We ran Stillinger-Weber (force field) on Zn6Hg2S6TeSe [Imm2] and found that its conventional cell volume is 723.2 Å³ and its number of formula units Z is 2. We ran r2SCAN+rVV10 on tetragonal FrPbI2Br [P4/mmm] and found that its cell volume is 232.7 Å³ and its number of atoms in the cell is 5. We ran r²SCAN on orthorhombic LaNiSn2 [Cmcm] and found that its unit-cell volume (Z = 4) is 376.8 Å³. We ran r²SCAN on tetragonal Ag2ZnSiTe4 [I-42m] and found that its unit cell volume is 479.2 Å³ and its number of formula units Z is 2. We ran GGA-PBEsol on L12 VPt3 and found that its unit-cell volume is 57.88 Å³ and its number of atoms in the cell is 4. We ran r2SCAN+rVV10 on orthorhombic Rb2AgNbSe4 [Fddd] and found that its volume of the conventional unit cell is 2029 Å³ and its number of atoms in the cell is 64. We ran PET-OMAD-S (machine-learned potential) on monoclinic Au3BiS4 [C2/m] and found that its unit-cell volume (16 atoms) is 325.2 Å³ and its volume per atom is 20.32 Å³. We ran GGA-PBEsol on tetragonal TaIr3Al2 [P4/mmm] and found that its unit-cell volume is 84.75 Å³ and its number of formula units Z is 1. We ran r²SCAN on orthorhombic CsMg2Cd2As3 [Pmmm] and found that its cell volume V is 219.8 Å³, its number of atoms in the cell is 8 and its volume per atom is 27.48 Å³. When B1 magnesium oxide is calculated with r²SCAN, the volume of the unit cell (8 atoms) is 73.84 Å³. We ran r²SCAN on tetragonal Zr5ZnSb2 [I4/mcm] and found that its cell volume is 684.2 Å³ and its number of formula units Z is 4. When rhombohedral V2CN [R-3m] is calculated with r²SCAN, the unit cell volume (hexagonal axes, Z = 3) is 106.2 Å³. We ran r²SCAN on orthorhombic Ta6VFe5 [Cmmm] and found that its unit cell volume is 349.4 Å³, its number of formula units Z is 2 and its volume per atom is 14.56 Å³. We ran r2SCAN+rVV10 on orthorhombic Pb2OBr2 [Ibam] and found that its conventional cell volume is 550.8 Å³ and its number of formula units Z is 4. We ran GGA-PBEsol on orthorhombic AlWO4 [Cmmm] and found that its unit-cell volume is 119.3 Å³, its number of atoms in the cell is 12 and its volume per atom is 9.944 Å³. When cubic PbSn2 [Fm-3m] is calculated with GGA-PBE, the cell volume (Z = 4) is 414.5 Å³.